DFT results

1. Na2PtH2 [I4/mmm]: r2SCAN meta-GGA net magnetic moment 0.00 μB per atom
2. ScMg₄Rh₆P₆ [Im3̄m]: a learned potential, quasi-harmonic to first order, on a structure that the potential relaxed and DFT didn't thermal expansion along c at 300 K by a learned potential 9.1 10⁻⁶/K
3. Pa3As4 [I-43d], no spin: r2SCAN meta-GGA density 10.50 g/cm³, cohesive energy 5.54 eV/atom, states at Fermi level 1.638 per eV per atom
4. ordered Mg₀.₅Cd₀.₅S₂C₂N₂ [Pc]: r2SCAN meta-GGA formation energy -0.08 eV per atom
5. GeAs₂Te [R3m]: HSE06 hybrid DFT calculated band gap 0.00 eV
6. SrMg₂Sb₂ [P3̄m1], (0001) biaxial strain, ε = +2%: PET-OMat-S+D3(BJ) (machine-learned potential) energy relative to the unstrained cell 6.448 meV/atom, mean in-plane stress, positive in tension 1.690 GPa
7. ScPd₂Au [Pmmn]: r2SCAN meta-GGA density 11.45 g/cm³, cohesive energy 4.72 eV/atom, states at Fermi level 0.39 per eV per atom
8. M-NdNbO₄: HSE06 hybrid DFT (remark: 4f levels left out) calculated band gap 5.29 eV
9. wurtzite CdSe [P63mc], at 1 GPa: PET-OMAD-S (machine-learned potential) lowest optical phonon at the zone centre (negative if imaginary) 29.28 cm⁻¹
10. smithsonite (ZnCO₃): HSE06@PBE calculated band gap 5.84 eV
11. Y₃Ni₂Ru₄Sn₅ [Immm]: r2SCAN meta-GGA volume 19.5 Å³ per atom
12. MnCl₂ [P1̄]: r2SCAN+U density 3.04 g/cm³, energy above competing phases 13 meV/atom [expt.: MnCl2 (C19, R-3m): density = 2.977 g/cm³]
13. NaNbTe₂ [P6₃/mmc], gap: HSE06, wavelength: 1064, thickness: 500: r2SCAN+rVV10 with independent particles and HSE06's gap, where absorption reaches 1 per μm (remark: by direct transitions alone, 0.34 eV above the indirect gap) photon energy at which absorption reaches 1 per μm 1.15 eV
14. CaCu₃Sn₄O₁₂ [Im3̄]: r2SCAN meta-GGA density 6.62 g/cm³, energy above competing phases 30 meV/atom, cohesive energy 4.71 eV/atom
15. ordered LiCd₀.₇₅Zn₀.₂₅P [P4̄m2]: r2SCAN meta-GGA formation energy -0.58 eV per atom
16. NaRhO₂ [R3̄m]: GGA-PBEsol density 4.955 g/cm³, mean distance to the nearest neighbour 2.067 Å, lattice constant a 3.167 Å, lattice constant c 18.27 Å, mean distance from the Na site to its 2 nearest neighbours 2.120 Å